Calculated properties

- amorphous Al2O3, Si on Al's site, mean over sites: r2SCAN (remark: the same calculation in HSE06 failed its lab check; a learned potential made the glass) transition level ε(1+/0) measured from the VBM 4.31 eV, transition level ε(0/1-) measured from the VBM 3.47 eV, transition level ε(1+/1-) measured from the VBM 3.89 eV
- tetragonal Ca2Sr9Ba [P4/mmm]: r2SCAN net magnetization 0.18 μB/atom
- orthorhombic Gd3SiO5N [Cmc21]: HSE06 computed bandgap energy 4.60 eV
- cubic IrMgLi2 [P-43m]: r2SCAN mean net atomic charge of Li from Bader analysis 0.84 e, mean net atomic charge of Mg from Bader analysis 1.49 e, mean net atomic charge of Ir from Bader analysis -3.16 e
- a-Ca2Y2O5/4H-SiC heterojunction: r2SCAN with hybrid band edges (remark: a learned potential made the glass; this method failed a lab check: barrier for electrons) conduction band discontinuity (Ca2Y2O5 relative to 4H-SiC) -0.136 eV
- (101) tetragonal AlAuTa2 surface [I4/mmm], terminated by half a layer of Ta, with Au beneath and, on the other side, terminated by half a layer of Ta, with Al beneath: r2SCAN γ_avg 2.55 J m⁻², isotropic part of the mean tensile surface stress 1.2 N/m
- NaCN2H [Pbcm]: r2SCAN bulk modulus B0 31 GPa
- monoclinic Ag2GeSeTe [P21/m]: SevenNet-0 (machine-learned potential) lowest zone-center optical phonon frequency (negative if imaginary) 24.39 cm⁻¹
- mixed-valence perovskite AuCsBr3, conduction electrons: r2SCAN + SOC (remark: The undoped crystal's own electrons and holes change the coefficient by 10 μV/K or more up to 10¹⁹ per cm³ at 600 K and up to 10¹⁹ at 900 K, and the second set's often at heavier doping and lower temperature too. Those values hang on the gap, and on giving electrons and holes the same relaxation time. r2SCAN usually makes a gap too narrow. HSE06 gives these bands a gap of 0.72 eV) Seebeck coefficient at 300 K and a carrier concentration of 1e+18 cm⁻³ -494 μV K⁻¹, Seebeck coefficient at 300 K and a carrier concentration of 1e+19 cm⁻³ -296 μV K⁻¹, Seebeck coefficient at 300 K and a carrier concentration of 1e+20 cm⁻³ -107 μV K⁻¹, Seebeck coefficient at 300 K and a carrier concentration of 1e+21 cm⁻³ -16 μV K⁻¹
- non-crystalline TiO2-Ta2O5-GeO2-Nb2O5 (molar ratio 58:13.6:23.7:4.7): r2SCAN+rVV10 (remark: a learned potential made the glass) glass-limit thermal conductivity at 300 K from Cahill's formula 0.93 W/m·K, high-T Cahill-Watson-Pohl minimum thermal conductivity 1.0 W/m·K, compressional wave velocity 4.90 km/s, shear sound velocity 2.71 km/s
- orthorhombic InSrTlF6 [Imma]: r2SCAN density-of-states mass of conduction electrons 2.9 m0, conduction-band effective DOS at 300 K 1.3e+20 cm^-3, energy difference between the first and second conduction bands 0.97 eV, hole eff. mass 4.4 m0, effective hole mass for density of states calculations 6.9 m0, effective density of states at the valence band edge at 300 K 4.6e+20 cm^-3
- tetragonal CuTi2Zr [P4/mmm]: PBEsol lowest zone-center optical phonon frequency (negative if imaginary) 118.5 cm⁻¹, phonon resistivity ρph perpendicular to c at T = 300 K 48.96 μΩ-cm, c-axis ρe-ph at 300 K 98.47 μΩ-cm, λ 0.460, mean free path of electrons at 300 K 2.879 nm
- tetragonal Ir4TiY2P3 [P-4m2]: r2SCAN Fermi-level density of states g(EF) in the presence of SOC 0.59 per eV per atom, cohesive energy with SOC 5.97 eV/atom
- tetragonal ZnCrY2As2O2 [P-4m2]: r2SCAN ωp 1.60 eV, rms band velocity at the Fermi level 3.10 ×10⁵ m/s, product of resistivity and mean free path 63.5 ×10⁻¹⁶ Ω m², smallest principal plasma frequency 0.36 eV, maximum plasma frequency 1.94 eV, ρλ product along the best axis 43.1 ×10⁻¹⁶ Ω m²
- triclinic ZnSb2F12 [P-1]: r2SCAN+rVV10 dν/dP of the highest-wavenumber mode 2.2 cm-1/GPa, Grüneisen parameter of the highest-frequency mode 0.09, lowest mode Grüneisen parameter γi, excluding modes below 50 cm-1 0.0, incompressibility 28 GPa
- trigonal Rb3ClI2 [P-3m1]: r2SCAN+D4 atomic volume 44.7 Å3/atom